{"formula": "CoPt3Ni2V3", "sg": "Imm2", "xc": "PBEsol+DMFT", "Sommerfeld coefficient γ [mJ/(mol K²)]": 41.679}
{"formula": "Sr2PtZn", "sg": "Amm2", "xc": "r2SCAN", "energy above the convex hull [meV/atom]": 6, "crystal binding energy relative to isolated atoms [eV atom⁻¹]": 3.32, "total DOS at the Fermi energy [per eV per atom]": 0.51, "Sommerfeld constant without mass enhancement [mJ/(mol K²)]": 4.84, "density ρ [g/cm3]": 6.33, "E_form (SOC) [eV atom⁻¹]": -0.607}
{"formula": "SrZnF4", "sg": "I4_1/a", "xc": "PET-MAD, by thermodynamic integration", "m.p. (universal ML force field) [K]": 891, "latent heat of fusion (universal MLIP) [kJ/mol]": 40.2, "volume change on fusion calculated with a universal interatomic potential [%]": 1.0, "experiment": "melting point = 729 °C"}
{"formula": "La2Pd8P", "sg": "Amm2", "xc": "r2SCAN", "energy above the convex hull [meV/atom]": 0.0, "crystal binding energy relative to isolated atoms [eV atom⁻¹]": 4.81, "total DOS at the Fermi energy [per eV per atom]": 0.39, "Sommerfeld constant without mass enhancement [mJ/(mol K²)]": 10.1, "density ρ [g/cm3]": 9.47}
{"formula": "SrZr4N6", "sg": "Cmcm", "xc": "r2SCAN", "vibrational entropy at 50 K [J/(mol K)]": 10, "vibrational entropy at 100 K [J/(mol K)]": 47, "vibrational entropy at 200 K [J/(mol K)]": 135, "vibrational entropy at 298 K [J/(mol K)]": 211, "vibrational entropy at 600 K [J/(mol K)]": 377, "vibrational entropy at 1000 K [J/(mol K)]": 512}
{"formula": "Pd2PtSn", "sg": "P4/mmm", "xc": "PBEsol+DMFT", "Sommerfeld coefficient γ [mJ/(mol K²)]": 1.828}
{"formula": "Cs2La2CeS6", "sg": "C2/m", "xc": "r2SCAN+rVV10", "C_V,m at 50 K [J/(mol K)]": 99, "C_V,m at 100 K [J/(mol K)]": 185, "C_V,m at 200 K [J/(mol K)]": 244, "C_V,m at 298 K [J/(mol K)]": 260, "C_V,m at 600 K [J/(mol K)]": 271, "C_V,m at 1000 K [J/(mol K)]": 273}
{"formula": "Rb4Ag3Cl10", "sg": "I4/mmm", "xc": "r2SCAN+rVV10", "energy above the convex hull [meV/atom]": 4, "crystal binding energy relative to isolated atoms [eV atom⁻¹]": 3.00, "total DOS at the Fermi energy [per eV per atom]": 0.26, "Sommerfeld constant without mass enhancement [mJ/(mol K²)]": 10.4, "density ρ [g/cm3]": 3.68}
{"formula": "CaAgAl", "sg": "P-62m", "xc": "r2SCAN", "energy above the convex hull [meV/atom]": 28, "crystal binding energy relative to isolated atoms [eV atom⁻¹]": 3.16, "total DOS at the Fermi energy [per eV per atom]": 0.47, "Sommerfeld constant without mass enhancement [mJ/(mol K²)]": 3.33, "density ρ [g/cm3]": 4.38}
{"formula": "amorphous Zn74In13W13 oxide", "xc": "r2SCAN+rVV10", "remark": "a learned potential made the glass", "vibrational entropy (300 K) [k_B per atom]": 2.80, "E_ZPE [meV/atom]": 61.2}
{"formula": "CoNi7Si8", "sg": "P-1", "xc": "PET-OMat, by thermodynamic integration", "m.p. (universal ML force field) [K]": 1080, "latent heat of fusion (universal MLIP) [kJ/mol]": 274, "volume change on fusion calculated with a universal interatomic potential [%]": 1.8}
{"formula": "Ca2Ir5Ga4", "sg": "Fmmm", "xc": "r2SCAN", "energy above the convex hull [meV/atom]": 75, "crystal binding energy relative to isolated atoms [eV atom⁻¹]": 5.19, "total DOS at the Fermi energy [per eV per atom]": 0.65, "Sommerfeld constant without mass enhancement [mJ/(mol K²)]": 16.8, "density ρ [g/cm3]": 10.9, "E_form (SOC) [eV atom⁻¹]": -0.531}
{"formula": "Ca2Zn6Sn3", "sg": "P-62m", "xc": "r2SCAN", "energy above the convex hull [meV/atom]": 70, "crystal binding energy relative to isolated atoms [eV atom⁻¹]": 2.35, "total DOS at the Fermi energy [per eV per atom]": 0.21, "Sommerfeld constant without mass enhancement [mJ/(mol K²)]": 5.6, "density ρ [g/cm3]": 5.78, "E_form (SOC) [eV atom⁻¹]": -0.282}
{"formula": "PdPtBi2O8", "sg": "P2/m", "xc": "PBEsol+DMFT", "Sommerfeld coefficient γ [mJ/(mol K²)]": 11.90}
{"formula": "BaAg2Au", "sg": "R3m", "xc": "r2SCAN", "energy above the convex hull [meV/atom]": 51, "crystal binding energy relative to isolated atoms [eV atom⁻¹]": 3.19, "total DOS at the Fermi energy [per eV per atom]": 0.28, "Sommerfeld constant without mass enhancement [mJ/(mol K²)]": 2.64, "density ρ [g/cm3]": 8.50, "E_form (SOC) [eV atom⁻¹]": -0.380}
{"formula": "V2AlC MAX phase", "sg": "P63/mmc", "xc": "PBEsol+DMFT", "Sommerfeld coefficient γ [mJ/(mol K²)]": 7.204, "experiment": "Sommerfeld coefficient = 9.08 mJ/(mol K²) (MAX phase, low-temperature heat capacity)"}
{"formula": "lanthanum vanadate (LaVO4)", "sg": "I4_1/a", "xc": "r2SCAN, harmonic, at constant volume", "molar heat capacity at constant volume at 298 K (harmonic, r²SCAN) [J/(mol K)]": 113.4}
{"formula": "MnRhPdCu", "sg": "Pma2", "xc": "r2SCAN", "energy above the convex hull [meV/atom]": 49, "crystal binding energy relative to isolated atoms [eV atom⁻¹]": 4.41, "total DOS at the Fermi energy [per eV per atom]": 0.71, "Sommerfeld constant without mass enhancement [mJ/(mol K²)]": 6.72, "density ρ [g/cm3]": 9.99}
{"formula": "Hf2NiSi2", "sg": "Immm", "xc": "PBEsol+DMFT", "Sommerfeld coefficient γ [mJ/(mol K²)]": 8.120}
{"formula": "Hf3TiC4", "sg": "Pmmm", "xc": "PET-OMAD-S (machine-learned potential)", "minimum optical phonon frequency ω_min at the Γ point (imaginary modes negative) [cm^-1]": 131.9, "mean linear thermal expansivity at 300 K [10⁻⁶/K]": 6.236, "Gruneisen gamma at 300 K": 1.640, "isobaric heat capacity C_p at T = 300 K [J/(mol K)]": 152.00, "S(298.15 K) [J/(mol K)]": 152.64}
{"formula": "Zr3NiRh2", "sg": "Cmmm", "xc": "r2SCAN", "energy above the convex hull [meV/atom]": 95, "crystal binding energy relative to isolated atoms [eV atom⁻¹]": 6.07, "total DOS at the Fermi energy [per eV per atom]": 0.97, "Sommerfeld constant without mass enhancement [mJ/(mol K²)]": 13.74, "density ρ [g/cm3]": 8.65}
{"formula": "Pd14AuIn", "sg": "Amm2", "xc": "r2SCAN", "energy above the convex hull [meV/atom]": 34, "crystal binding energy relative to isolated atoms [eV atom⁻¹]": 4.06, "total DOS at the Fermi energy [per eV per atom]": 1.14, "Sommerfeld constant without mass enhancement [mJ/(mol K²)]": 43.0, "density ρ [g/cm3]": 12.16, "E_form (SOC) [eV atom⁻¹]": -0.115}
{"formula": "NiGaSe2", "sg": "Amm2", "xc": "PBEsol+DMFT", "Sommerfeld coefficient γ [mJ/(mol K²)]": 32.612}
{"formula": "BaCaAg2Bi2", "sg": "P-3m1", "xc": "r2SCAN+rVV10", "energy above the convex hull [meV/atom]": 2, "crystal binding energy relative to isolated atoms [eV atom⁻¹]": 3.36, "total DOS at the Fermi energy [per eV per atom]": 0.016, "Sommerfeld constant without mass enhancement [mJ/(mol K²)]": 0.24, "density ρ [g/cm3]": 7.68, "E_form (SOC) [eV atom⁻¹]": -0.698}